First-principles data

formula & symmetry & theory & remark & result \\
\hline
ScHf$_2$Cr$_9$ & R$\bar{3}$m & MACE-MPA-0 (machine-learned potential) & - & volume of the conventional unit cell (hexagonal axes) 520.1 Å³; number of atoms in the cell 36; volume per atom 14.45 Å³ \\
Ti$_3$NbO$_8$ & Cmmm & DFT (LDA) & - & volume of the conventional unit cell 219.0 Å³; number of atoms in the cell 24 \\
MnFePt$_6$ & Fm$\bar{3}$m & PET-OMat-S (machine-learned potential) & not the ground state & volume of the conventional unit cell (Z = 4) 480.8 Å³ \\
Ti2MoRu & Fm-3m & DFT-r2SCAN & - & volume of the conventional unit cell 239.7 Å³; number of formula units Z 4; volume per atom 14.98 Å³ \\
HfZrAs$_2$Br$_2$ & P2/m & PBE+D3(BJ) & - & volume of the conventional unit cell (6 atoms) 142.4 Å³ \\
Bi$_5$Se$_2$S$_3$I$_5$ & Cm & r2SCAN+D4 & - & volume of the conventional unit cell (Z = 2) 1021 Å³ \\
Ta2WS2Se4 & P3m1 & vdW-DF2 & - & volume of the conventional unit cell (Z = 1) 214.7 Å³ \\
KNaNb$_2$O$_6$ & P4/mmm & rev-vdW-DF2 & - & volume of the conventional unit cell 128.0 Å³; number of atoms in the cell 10 \\
alpha-PbO2-type SnO$_2$ & Pbcn & BLYP & - & volume of the conventional unit cell (Z = 4) 153.2 Å³ \\
KSbSeTe & R3m & DFT-PBEsol & - & volume of the conventional unit cell (hexagonal axes, Z = 3) 376.3 Å³; volume per atom 31.36 Å³ \\
BaAgTeBr & P4/nmm & r2SCAN+rVV10 & - & volume of the conventional unit cell 241.4 Å³; number of atoms in the cell 8 \\
YGaN$_2$ & I4$_1$/amd & DFT-PBE & - & volume of the conventional unit cell 203.1 Å³; number of formula units Z 4 \\
BaSrBi$_4$O$_{12}$ & P2/m & MACE-MPA-0+D3(BJ) (machine-learned potential) & - & volume of the conventional unit cell 309.1 Å³; number of formula units Z 1 \\
Tm$_4$CoGa$_6$Al$_6$ & Im$\bar{3}$m & DFT-PBE & - & volume of the conventional unit cell 618.5 Å³; number of formula units Z 2; volume per atom 18.19 Å³ \\
CdSiP$_2$ & Pna2$_1$ & DFT-r2SCAN & - & volume of the conventional unit cell (Z = 12) 1018 Å³; volume per atom 21.21 Å³ \\
Hf2SiPTe2 & P-4m2 & rVV10 & - & volume of the conventional unit cell 138.8 Å³; number of atoms in the cell 6 \\
Nb6MoOs & Pmmm & DFT-PBEsol & - & volume of the conventional unit cell 133.2 Å³; number of atoms in the cell 8 \\
Zr2VAuN & P4/mmm & DFT-r2SCAN & - & volume of the conventional unit cell 80.10 Å³; number of atoms in the cell 5 \\
V$_2$CrGa & Ama2 & DFT-r2SCAN & - & volume of the conventional unit cell 222.7 Å³; number of formula units Z 4; volume per atom 13.92 Å³ \\
KIn$_3$Al$_4$Se$_8$ & P1 & r2SCAN+rVV10 & - & volume of the conventional unit cell 425.4 Å³; number of atoms in the cell 16 \\
Cr$_{10}$FeCo & I4/mmm & DFT-r2SCAN & doubtful & volume of the conventional unit cell (24 atoms) 269.8 Å³ \\
Li$_4$SnPbI$_8$ & P$\bar{1}$ & DFT-PBEsol & - & volume of the conventional unit cell 464.6 Å³; number of atoms in the cell 14; volume per atom 33.18 Å³ \\
Fe2AlSn & P4/nmm & DFT-r2SCAN & - & volume of the conventional unit cell (48 atoms) 785.3 Å³ \\
CaLaNi$_2$Si$_4$ & Amm2 & SevenNet-l3i5 (machine-learned potential) & - & volume of the conventional unit cell (Z = 2) 280.5 Å³ \\
VO2 & Pca21 & r2SCAN+U & - & volume of the conventional unit cell 117.4 Å³; number of formula units Z 4 \\
MnFe$_2$Ni$_9$ & Cmmm & DFT-PBE & - & volume of the conventional unit cell (24 atoms) 269.1 Å³; volume per atom 11.21 Å³ \\
L12 NbIr$_3$ & - & DFT-PBE & - & volume of the conventional unit cell (4 atoms) 60.12 Å³ \\
Sr$_2$MgZnF$_8$ & Cm & r2SCAN+rVV10 & - & volume of the conventional unit cell 318.2 Å³; number of formula units Z 2; volume per atom 13.26 Å³ \\
La2Cu3Ga & Fmmm & DFT-r2SCAN & - & volume of the conventional unit cell 1038 Å³; number of formula units Z 8 \\
AgBiP$_2$S$_6$ & P$\bar{1}$ & r2SCAN+D4 & - & volume of the conventional unit cell 441.2 Å³; number of formula units Z 2 \\
Cu$_8$GaSiGe & Imm2 & MACE-MPA-0 (machine-learned potential) & - & volume of the conventional unit cell (22 atoms) 288.5 Å³; volume per atom 13.11 Å³ \\
Zn2Y2Cu2As3P & Cm & DFT-PBEsol & - & volume of the conventional unit cell 368.9 Å³; number of atoms in the cell 20; volume per atom 18.45 Å³ \\